DFT results

With PET-MAD corrected by r2SCAN, by thermodynamic integration, we obtain for Cu3Be2Zn (P4/mmm) a melting point of 953 K, a heat of fusion by a potential corrected by DFT of 73.2 kJ/mol and a change of volume on melting by a potential corrected by DFT of 4.5 %.
With PET-MAD corrected by r2SCAN, by thermodynamic integration, we obtain for Zr2Ti3Si4 (P41212) a melting point of 2438 K, a heat of fusion by a potential corrected by DFT of 444.6 kJ/mol and a change of volume on melting by a potential corrected by DFT of 7.6 %.
With PET-MAD corrected by r2SCAN, by thermodynamic integration, we obtain for Zr5CuSn3 (P6_3/mcm) a melting point of 2084 K, a heat of fusion by a potential corrected by DFT of 330.3 kJ/mol and a change of volume on melting by a potential corrected by DFT of 7.0 %.